Calculated properties

Q: What does mBEEF give for orthorhombic TiHfWC3 [#44]?
A: The volume is 10.7 Å³ per atom.

Task: estimate the EAM (force field) result for trigonal Pt2NiAgAl6 [#156].
Answer: volume 16.8 Å³ per atom

Q: What does PET-OMat-S (machine-learned potential) give for CeIrAl4Sn2 [P4/mmm]?
A: The volume is 21.5 Å³ per atom.

Q: What does DFT-r2SCAN give for monoclinic Ta5Ru6In [#10]?
A: The volume is 15.8 Å³ per atom.

Q: What does DFT-r2SCAN give for hexagonal RbBaAs [#194]?
A: The volume is 34.8 Å³ per atom.

Task: estimate the PET-OMAD-S (machine-learned potential) result for trigonal ScAl2Si2 [#164].
Answer: volume 18.1 Å³ per atom

Task: estimate the DFT-r2SCAN result for CaPd5Sn [P4/mmm].
Answer: volume 18.0 Å³ per atom

Q: What does DFT-r2SCAN give for W5Te8 [C2/m]?
A: The volume is 24.1 Å³ per atom.

Q: What does DFT-r2SCAN give for tetragonal Mn2Al2Sn3Si2 [#139] (spin polarisation off)?
A: The volume is 18.0 Å³ per atom.

Task: estimate the DFT-r2SCAN result for cubic Pr2Ti2O7 [#227].
Answer: volume 12.7 Å³ per atom

Task: estimate the r2SCAN+rVV10 result for Ga2Ge2O7 [C2/c].
Answer: volume 11.9 Å³ per atom

Task: estimate the DFT-r2SCAN result for trigonal MgPaUO6 [#163].
Answer: volume 13.5 Å³ per atom